Computed values

formula  symmetry  case  functional  result
LiCa2Al  Fm-3m  -  DFT-r2SCAN  resistivity at 300 K of a square wire 8 nm wide in r2SCAN, with any correction for spin-orbit coupling 81.9 μΩ cm; Drude lifetime of the electrons at 300 K in r2SCAN, with any correction for spin-orbit coupling 11.8 fs; phonon-limited resistivity at 77 K by Ziman's formula in r2SCAN, with any correction for spin-orbit coupling 8.44 μΩ cm; plasma energy in r2SCAN, with any correction for spin-orbit coupling 2.73 eV; rise of the phonon-limited resistivity with temperature at 300 K in r2SCAN, with any correction for spin-orbit coupling 0.364 % per K; ratio of the highest to the lowest resistivity by direction in r2SCAN, with any correction for spin-orbit coupling 1.00
Mg2Cu3Zn  P4332  -  DFT-r2SCAN  resistivity at 300 K of a square wire 8 nm wide in r2SCAN, with any correction for spin-orbit coupling 18.2 μΩ cm; Drude lifetime of the electrons at 300 K in r2SCAN, with any correction for spin-orbit coupling 15.8 fs; phonon-limited resistivity at 77 K by Ziman's formula in r2SCAN, with any correction for spin-orbit coupling 0.89 μΩ cm; plasma energy in r2SCAN, with any correction for spin-orbit coupling 7.09 eV; rise of the phonon-limited resistivity with temperature at 300 K in r2SCAN, with any correction for spin-orbit coupling 0.367 % per K; ratio of the highest to the lowest resistivity by direction in r2SCAN, with any correction for spin-orbit coupling 1.00
CaCu5-type YCu₅  -  -  DFT-r2SCAN  resistivity at 300 K of a square wire 8 nm wide in r2SCAN, with any correction for spin-orbit coupling 10.6 μΩ cm; Drude lifetime of the electrons at 300 K 15.4 fs; phonon-limited resistivity at 77 K by Ziman's formula in r2SCAN, with any correction for spin-orbit coupling 1.50 μΩ cm; plasma energy in r2SCAN 6.08 eV; rise of the phonon-limited resistivity with temperature at 300 K in r2SCAN, with any correction for spin-orbit coupling 0.355 % per K; ratio of the highest to the lowest resistivity by direction in r2SCAN, with any correction for spin-orbit coupling 2.19
La2Pd4GaGe3  P4mm  spin-orbit: if heavy  DFT-r2SCAN  resistivity at 300 K of a square wire 8 nm wide in r2SCAN, with any correction for spin-orbit coupling 61.7 μΩ cm
TiBeSi  #194  spin-orbit: if heavy  DFT-r2SCAN  resistivity at 300 K of a square wire 8 nm wide in r2SCAN, with any correction for spin-orbit coupling 29.6 μΩ cm